DFT results

We ran PBEsol on AlFeVMo (No. 99) and found that its magnetization M is 0.6 Bohr magnetons per atom.